DFT results

Crystal	Space group	Functional	Result
SrO2	C2/c	HSEsol	unit cell volume (Z = 4) 170.2 Å³
Sb2SiS3F4	C2	r²SCAN+rVV10	unit cell volume (20 atoms) 497.4 Å³
HgGeF6	P4_2/m	r²SCAN	unit cell volume 194.2 Å³; number of atoms in the cell 16
La2CoTiS5	P2_1/m	r²SCAN+rVV10	unit cell volume (Z = 2) 362.0 Å³
AgSb2Te3Cl	P21/m	r²SCAN+rVV10	unit cell volume (14 atoms) 405.0 Å³
K3LaEr2S6	C2/m	r²SCAN+rVV10	unit cell volume 627.4 Å³; number of formula units Z 2
PbSiGe2	Pmm2	r²SCAN	unit cell volume 209.3 Å³; number of formula units Z 2; volume per atom 26.16 Å³
CdZn4S5	R3m	PBEsol+D3	unit cell volume (hexagonal axes) 601.4 Å³; number of formula units Z 3